First-principles data

Crystal  Symmetry  Functional  Remark  Result
orthorhombic Ca<sub>2</sub>NZn  Cmcm, no. 63  PBEsol  -  magnetic moment 0.00 μB per formula unit
triclinic EuLi<sub>3</sub>NNb<sub>20</sub>O<sub>31</sub>  P1, no. 1  r2SCAN  the magnetic order is undecided  magnetic moment 5.00 μB per formula unit
orthorhombic Mg<sub>3</sub>MnO<sub>4</sub>  Cmmm, no. 65  HISS  not the ground state  magnetic moment 5.00 μB per formula unit
cubic AlFe<sub>4</sub>Sc  F-43m, no. 216  r2SCAN  -  total spin moment 8.49 μB per formula unit
rhombohedral Ca<sub>3</sub>H<sub>12</sub>NaRh<sub>3</sub>  R-3m, no. 166  r2SCAN  -  total spin moment 0.00 μB per formula unit
V5B12  P6/mmm  PBEsol  -  total magnetic moment 0.00 μB/formula unit
ScTaB3H  R-3m  r2SCAN  -  net moment per formula unit 0.00 μB
bixbyite indium oxide  Ia-3, no. 206  HSE06  -  net moment 0.00 μB/formula unit